Calculations on Mo2N (I41/amd) with r²SCAN yield a photon-energy span of the hyperbolic band of 0.00 eV, a chroma of 2, a color coordinate L* of 80.1, a redness (a*) of -2, a b* of -1 and a minimum principal-axis plasma energy ħω_p,min of 5.01 eV.
With r²SCAN, we obtain for tetragonal TaTiN (No. 129) a photon-energy span of the hyperbolic band of 0.00 eV, a chroma of 14, a color coordinate L* of 79.9, a redness (a*) of 4, a b* of 13 and a minimum principal-axis plasma energy ħω_p,min of 2.70 eV.